DFT results

Compound & Space group & Case & Theory & Remark & Result \\
\hline
BiTeSe & C2/m & mobile electrons & HSE06+SOC & - & Seebeck coefficient at 900 K and a carrier concentration of 1e+18 cm⁻³ -1 μV/K; Seebeck coefficient at 900 K and a carrier concentration of 1e+19 cm⁻³ -35 μV/K; Seebeck coefficient at 900 K and a carrier concentration of 1e+20 cm⁻³ -169 μV/K \\
Ga2Na2GeS6 & Fdd2 & mobile electrons & HSE06+SOC & - & Seebeck coefficient at 900 K and a carrier concentration of 1e+18 cm⁻³ -603 μV/K; Seebeck coefficient at 900 K and a carrier concentration of 1e+19 cm⁻³ -406 μV/K; Seebeck coefficient at 900 K and a carrier concentration of 1e+20 cm⁻³ -225 μV/K; Seebeck coefficient at 900 K and a carrier concentration of 1e+21 cm⁻³ -84 μV/K \\
SrAgSF & P4/nmm & electrons & r2SCAN+SOC & - & Seebeck coefficient at 900 K and a carrier concentration of 1e+18 cm⁻³ -523 μV/K; Seebeck coefficient at 900 K and a carrier concentration of 1e+19 cm⁻³ -327 μV/K; Seebeck coefficient at 900 K and a carrier concentration of 1e+20 cm⁻³ -150 μV/K \\
ZnSr2PN & P2_1/m & mobile electrons & HSE06+SOC & - & Seebeck coefficient at 900 K and a carrier concentration of 1e+18 cm⁻³ -715 μV/K; Seebeck coefficient at 900 K and a carrier concentration of 1e+19 cm⁻³ -517 μV/K; Seebeck coefficient at 900 K and a carrier concentration of 1e+20 cm⁻³ -320 μV/K; Seebeck coefficient at 900 K and a carrier concentration of 1e+21 cm⁻³ -133 μV/K \\
K2Mg(NH2)4 & P21/c & electrons & HSE06+SOC & - & Seebeck coefficient at 900 K and a carrier concentration of 1e+18 cm⁻³ -539 μV/K; Seebeck coefficient at 900 K and a carrier concentration of 1e+19 cm⁻³ -342 μV/K; Seebeck coefficient at 900 K and a carrier concentration of 1e+20 cm⁻³ -159 μV/K \\
calcite-type ZnCO3 & - & mobile electrons & HSE06+SOC & - & Seebeck coefficient at 900 K and a carrier concentration of 1e+18 cm⁻³ -654 μV/K; Seebeck coefficient at 900 K and a carrier concentration of 1e+19 cm⁻³ -456 μV/K; Seebeck coefficient at 900 K and a carrier concentration of 1e+20 cm⁻³ -262 μV/K; Seebeck coefficient at 900 K and a carrier concentration of 1e+21 cm⁻³ -101 μV/K \\
SnCuSeF & P4/nmm & mobile electrons & r2SCAN+SOC & The undoped crystal's own electrons and holes change the coefficient by 10 μV/K or more up to 10¹⁸ per cm³ at 600 K and up to 10¹⁹ at 900 K, and the second set's often at heavier doping and lower temperature too. Those values hang on the gap, and on giving electrons and holes the same relaxation time. r2SCAN usually makes a gap too narrow. HSE06 gives these bands a gap of 1.23 eV & Seebeck coefficient at 900 K and a carrier concentration of 1e+18 cm⁻³ -258 μV/K; Seebeck coefficient at 900 K and a carrier concentration of 1e+19 cm⁻³ -436 μV/K; Seebeck coefficient at 900 K and a carrier concentration of 1e+20 cm⁻³ -284 μV/K; Seebeck coefficient at 900 K and a carrier concentration of 1e+21 cm⁻³ -125 μV/K \\
Sr3CaO4 & Cmmm & holes & HSE06+SOC & - & Seebeck coefficient at 900 K and a carrier concentration of 1e+18 cm⁻³ 874 μV/K; Seebeck coefficient at 900 K and a carrier concentration of 1e+19 cm⁻³ 675 μV/K; Seebeck coefficient at 900 K and a carrier concentration of 1e+20 cm⁻³ 477 μV/K; Seebeck coefficient at 900 K and a carrier concentration of 1e+21 cm⁻³ 284 μV/K \\
Bi2O2Te & I4/mmm & mobile electrons & r2SCAN+SOC & The undoped crystal's own electrons and holes change the coefficient by 10 μV/K or more up to 10¹⁹ per cm³ at 300 K, up to 10²⁰ at 600 K and up to 10²⁰ at 900 K, and the second set's often at heavier doping and lower temperature too. Those values, of which some even have their sign reversed, hang on the overlap, and on giving electrons and holes the same relaxation time. r2SCAN can close a real gap. HSE06 gives these bands a gap of 0.05 eV & Seebeck coefficient at 900 K and a carrier concentration of 1e+18 cm⁻³ -15 μV/K; Seebeck coefficient at 900 K and a carrier concentration of 1e+19 cm⁻³ -19 μV/K; Seebeck coefficient at 900 K and a carrier concentration of 1e+20 cm⁻³ -55 μV/K; Seebeck coefficient at 900 K and a carrier concentration of 1e+21 cm⁻³ -61 μV/K \\
wurtzite BeS & - & mobile electrons & r2SCAN+SOC & - & Seebeck coefficient at 900 K and a carrier concentration of 1e+18 cm⁻³ -610 μV/K; Seebeck coefficient at 900 K and a carrier concentration of 1e+19 cm⁻³ -413 μV/K; Seebeck coefficient at 900 K and a carrier concentration of 1e+20 cm⁻³ -231 μV/K; Seebeck coefficient at 900 K and a carrier concentration of 1e+21 cm⁻³ -143 μV/K \\
InAuBa2O4 & P4/mmm & mobile electrons & r2SCAN+SOC & - & Seebeck coefficient at 900 K and a carrier concentration of 1e+18 cm⁻³ -707 μV/K; Seebeck coefficient at 900 K and a carrier concentration of 1e+19 cm⁻³ -509 μV/K; Seebeck coefficient at 900 K and a carrier concentration of 1e+20 cm⁻³ -312 μV/K; Seebeck coefficient at 900 K and a carrier concentration of 1e+21 cm⁻³ -128 μV/K \\
CH3NH3AsO2·H2O & P21 & holes & HSE06+SOC & - & Seebeck coefficient at 900 K and a carrier concentration of 1e+18 cm⁻³ 680 μV/K; Seebeck coefficient at 900 K and a carrier concentration of 1e+19 cm⁻³ 482 μV/K; Seebeck coefficient at 900 K and a carrier concentration of 1e+20 cm⁻³ 283 μV/K; Seebeck coefficient at 900 K and a carrier concentration of 1e+21 cm⁻³ 91 μV/K \\
Mg5Ca2Si8O22F2 & C2/m & holes & HSE06+SOC & - & Seebeck coefficient at 900 K and a carrier concentration of 1e+18 cm⁻³ 773 μV/K; Seebeck coefficient at 900 K and a carrier concentration of 1e+19 cm⁻³ 575 μV/K; Seebeck coefficient at 900 K and a carrier concentration of 1e+20 cm⁻³ 376 μV/K; Seebeck coefficient at 900 K and a carrier concentration of 1e+21 cm⁻³ 178 μV/K \\
anti-Ruddlesden-Popper Sr4Sb2O & - & holes & r2SCAN+SOC & - & Seebeck coefficient at 900 K and a carrier concentration of 1e+18 cm⁻³ 610 μV/K; Seebeck coefficient at 900 K and a carrier concentration of 1e+19 cm⁻³ 416 μV/K; Seebeck coefficient at 900 K and a carrier concentration of 1e+20 cm⁻³ 225 μV/K; Seebeck coefficient at 900 K and a carrier concentration of 1e+21 cm⁻³ 74 μV/K \\
Mg3TeSe2 & Cc & holes & r2SCAN+SOC & - & Seebeck coefficient at 900 K and a carrier concentration of 1e+18 cm⁻³ 738 μV/K; Seebeck coefficient at 900 K and a carrier concentration of 1e+19 cm⁻³ 539 μV/K; Seebeck coefficient at 900 K and a carrier concentration of 1e+20 cm⁻³ 342 μV/K; Seebeck coefficient at 900 K and a carrier concentration of 1e+21 cm⁻³ 150 μV/K \\
LiRbSO4 & P2_1/c & mobile electrons & HSE06+SOC & - & Seebeck coefficient at 900 K and a carrier concentration of 1e+18 cm⁻³ -565 μV/K; Seebeck coefficient at 900 K and a carrier concentration of 1e+19 cm⁻³ -368 μV/K; Seebeck coefficient at 900 K and a carrier concentration of 1e+20 cm⁻³ -181 μV/K \\